DFT results

CoCuAl4 (space group #156) | HSE12 | density of states within about 0.4 eV of the Fermi level 0.306 states/eV per atom | spin polarisation near the Fermi level -9.76 % | largest spin moment on one atom 1.819 μB
PdNiSi2 (space group #11) | optB86b-vdW | density of states within about 0.4 eV of the Fermi level 0.311 states/eV per atom
Nb2WVS8 (space group #25), point defect Vac(Nb)[0] (site 2 of 2), 24-atom cell | HSE06+D3(BJ) (remark: doubtful: the cells may be in different spin or electronic states, so their differences needn't come from the stated change) | density of states within about 0.4 eV of the Fermi level 0.159 states/eV per atom | net spin moment of the cell 2.709 μB
Y8CoAg2 (space group #12) | vdW-DF2 | density of states within about 0.4 eV of the Fermi level 1.042 states/eV per atom
D022 TaPd3 (space group I4/mmm), Re substituting for Pd (site 1 of 2), 1 in 27 | PBEsol | density of states within about 0.4 eV of the Fermi level 0.461 states/eV per atom
LuPo (space group #166) | LDA | density of states within about 0.4 eV of the Fermi level 0.624 states/eV per atom
Zr8FeNiCo2 (space group #89), 1 + 1 superlattice | r²SCAN | density of states within about 0.4 eV of the Fermi level 1.063 states/eV per atom
Ir2AuTe4 (space group #227), point defect V(Ir)[0], 56-atom cell | optB86b-vdW | density of states within about 0.4 eV of the Fermi level 0.439 states/eV per atom
Ca4Hf3RuO12 (space group #123) | PBEsol | density of states within about 0.4 eV of the Fermi level 0.169 states/eV per atom | spin polarisation near the Fermi level -11.32 % | largest spin moment on one atom 1.254 μB
Ta3NbMoS10 (space group #160), point defect V(S)[0] (site 4 of 10), 45-atom cell | HSE06+D3(BJ) | density of states within about 0.4 eV of the Fermi level 0.395 states/eV per atom
NpAlGa (space group P6/mmm), +1.2% biaxial strain in the (0001) plane | PBEsol+SOC | density of states within about 0.4 eV of the Fermi level 1.364 states/eV per atom | largest spin moment on one atom 3.235 μB | largest orbital moment on one atom, in size 2.452 μB
K3ScTa2O9 (space group #164), point defect W(Ta), 16.7% W | HSE06 | density of states within about 0.4 eV of the Fermi level 0.410 states/eV per atom
Ru9Zn7Sb8 (space group #225) | HSE06 | density of states within about 0.4 eV of the Fermi level 0.401 states/eV per atom
Zr5Pb3P (space group #193) | PBEsol | density of states within about 0.4 eV of the Fermi level 0.537 states/eV per atom
1T-PtSe2 (space group P-3m1), Bi substituting for Pt, 1 in 9 | GFN1-xTB (tight binding) (remark: doubtful: it relaxed to a cell whose proportions differ from the given one's by over 8%) | density of states within about 0.4 eV of the Fermi level 0.347 states/eV per atom
Sr3In11 (space group #12), point defect Ge(In) (10-fold site), 1 in 22 | PBEsol | density of states within about 0.4 eV of the Fermi level 0.390 states/eV per atom
La2ZnHgHf2As6 (space group #6) | r²SCAN+D3(BJ)-ATM | density of states within about 0.4 eV of the Fermi level 0.126 states/eV per atom
NbW4CN4 (space group #156) | HISS | density of states within about 0.4 eV of the Fermi level 0.313 states/eV per atom
SnSbAs2 (space group #160), point defect Bi(Sn), 1 in 7 | r²SCAN+SOC | density of states within about 0.4 eV of the Fermi level 0.375 states/eV per atom
La2BiO2 (space group #139), point defect Nb(La), 1 in 10 | BLYP | density of states within about 0.4 eV of the Fermi level 0.314 states/eV per atom
WMo2TiSe8 (space group #156), +3.6% uniaxial strain along [11-20], other dimensions held | HSE06+D3(BJ) | density of states within about 0.4 eV of the Fermi level 0.086 states/eV per atom | energy relative to the unstrained cell 14.25 meV/atom | uniaxial stress, positive in tension 6.328 GPa
TaNb7AlGaGe2 (space group #1) | HSE06 | density of states within about 0.4 eV of the Fermi level 0.522 states/eV per atom | energy of mixing from Ta8AlGaGe2 and Nb8AlGaGe2 in the P422 structure -1.112 meV/atom
CaAl4 (space group Fmmm) | optB88-vdW | density of states within about 0.4 eV of the Fermi level 0.354 states/eV per atom
Hf4GeC2S (space group #187), point defect Hf(i)[0], 32-atom cell | rMS-RPBEl | density of states within about 0.4 eV of the Fermi level 0.342 states/eV per atom
BaGaSi (space group #187) | GAM | density of states within about 0.4 eV of the Fermi level 0.532 states/eV per atom
Hf3TiSe6Te2 (space group #10), point defect I(Te), 1 in 4 | r²SCAN+D3(BJ) | density of states within about 0.4 eV of the Fermi level 0.344 states/eV per atom
PtIn5 (space group #140) | optPBE-vdW (remark: doubtful) | density of states within about 0.4 eV of the Fermi level 0.275 states/eV per atom
Ti5Pd2NiSi8 (space group #6), point defect Ta(Ti) (site 3 of 5), 10% Ta | r²SCAN | density of states within about 0.4 eV of the Fermi level 0.430 states/eV per atom
Ir3RhCo4Al8 (space group #123) | BEEF-vdW | density of states within about 0.4 eV of the Fermi level 0.347 states/eV per atom | spin polarisation near the Fermi level 14.38 % | largest spin moment on one atom 0.464 μB | energy of mixing from RhCoAl2 and IrCoAl2 in the P4/mmm structure -4.974 meV/atom
LaPdHg (space group P31m), neutral Hg vacancy, 27-atom cell | PBEsol | density of states within about 0.4 eV of the Fermi level 0.693 states/eV per atom
Ti4Co3Pd (space group #166), point defect V(Pd)[0], 32-atom cell | r²SCAN+rVV10 | density of states within about 0.4 eV of the Fermi level 0.809 states/eV per atom | spin polarisation near the Fermi level 19.92 % | largest spin moment on one atom 1.590 μB
Ta2WAl (space group P4/mmm), neutral Al vacancy, 32-atom cell | r²SCAN | density of states within about 0.4 eV of the Fermi level 0.577 states/eV per atom